Simulation summary

r2SCAN predicts that SmIr2B2 in Fddd, #70 has a relative change in cell parameter a (%) for a relative volume change of 1% of 0.43, a per cent change in b-axis length for a unit-cell volume change of 1 per cent of 0.28 and a relative change in cell parameter c (%) for a relative volume change of 1% of 0.29.